* BaSc2S4 (space group Pmma), temperature: 300: Boltzmann equation in PET-MAD, on a structure that the potential relaxed and DFT didn't isotropic average of the lattice thermal conductivity κl at 300 K from MLP-based BTE calculations 4.17 W/m·K, largest principal value of the lattice thermal conductivity tensor at 300 K (machine learning interatomic potential, phonon BTE) 5.77 W/m·K, lowest principal lattice thermal conductivity (LTC) at 300 K from a phonon BTE calculation with a machine learning potential (MLP) 2.81 W/m·K, ratio of maximum to minimum directional lattice thermal conductivity at 300 K from the Boltzmann transport equation with a machine learning interatomic potential 2.05, average lattice thermal conductivity without isotope scattering at 300 K from the Boltzmann transport equation with a machine-learned interatomic potential 4.19 W/m·K, phonon ⟨Γ/ω⟩ at 300 K (MLIP, BTE) 1.6 %